Calculated properties

According to r²SCAN, Pd3Au4Sn intermetallic [P4mm] has a total spin moment per formula unit of 0.00 μB.
At the B3LYP level, the tungsten ruthenium boride WRu2B5 [P-6m2] shows a total spin moment per formula unit of 0.00 μB.
According to r²SCAN, the copper cadmium indium selenide Cu2CdIn2Se5 [Cm] has a total spin moment per formula unit of 0.00 μB.
According to r2SCANh, the copper manganese telluride Cu2Mn3Te4 [I-42m] has a total spin moment per formula unit of 0.00 μB.